Within r2SCAN+rVV10, Cu3VSe4(100) with a SrHCl(001) overlayer is found to have a shortest film–substrate distance of 2.38 Å.
cubic ZrO2(111) with an Y2C(0001) overlayer was studied in r2SCAN+rVV10, where its shortest film–substrate distance equals 2.59 Å and its dipole potential step across the interface equals 0.79 eV.
Within r2SCAN+rVV10, P63/mmc Ti2AlN(0001) on C2/m MgV2O6(10-1) is found to have a shortest film–substrate distance of 1.97 Å and a dipole potential step across the interface of -0.20 eV.
P4/mbm Mo3B2(100) on P-3m1 BaMg2As2(10-11) was studied in r2SCAN+rVV10, where its shortest film–substrate distance equals 2.34 Å and its dipole potential step across the interface equals 1.94 eV.
IrAs3(100) with a Pd(100) overlayer was studied in r2SCAN+rVV10, where its shortest film–substrate distance equals 2.31 Å and its dipole potential step across the interface equals 0.00 eV.
CaS(100) with a Cu(100) overlayer was studied in r2SCAN+rVV10, where its shortest film–substrate distance equals 2.62 Å and its dipole potential step across the interface equals 1.85 eV.
cubic ZnS(110) with a ScPd3(110) overlayer was studied in r2SCAN+rVV10, where its shortest film–substrate distance equals 2.53 Å and its dipole potential step across the interface equals -0.915 eV.
Within r2SCAN+rVV10, P-43m Cu3NbS4(100) on I-42m Cu2HgGeS4(001) is found to have a shortest film–substrate distance of 2.25 Å.
Rb2HgO2(001) with an Al(100) overlayer, coincidence cell 2 was studied in r2SCAN+rVV10, where its shortest film–substrate distance equals 3.73 Å and its dipole potential step across the interface equals 1.36 eV.
Lu2O3(110) with a SiO2(100) (I-42d) overlayer was studied in r2SCAN+rVV10, where its shortest film–substrate distance equals 1.62 Å.
Within r2SCAN+rVV10, PbS(100) with a GdSb(100) overlayer is found to have a shortest film–substrate distance of 2.79 Å and a dipole potential step across the interface of 0.597 eV.
Within r2SCAN+rVV10, ZnO(11-20) with a NbAs(001) overlayer is found to have a shortest film–substrate distance of 2.21 Å and a dipole potential step across the interface of -0.385 eV.
MgF2(100) with a Nb2B3(010) overlayer, coincidence cell 2 was studied in r2SCAN+rVV10, where its shortest film–substrate distance equals 2.28 Å and its dipole potential step across the interface equals -0.178 eV.
Within r2SCAN+rVV10, Cu2O(110) with a tetragonal GeO2(100) overlayer is found to have a shortest film–substrate distance of 1.86 Å.
cubic ZrO2(110) with an Au(111) overlayer, coincidence cell 2 was studied in r2SCAN+rVV10, where its shortest film–substrate distance equals 2.44 Å and its dipole potential step across the interface equals 1.25 eV.
R-3c IrF3(0001) on R-3m Ba3As2O8(0001) was studied in r2SCAN+rVV10, where its shortest film–substrate distance equals 1.97 Å and its dipole potential step across the interface equals 3.94 eV.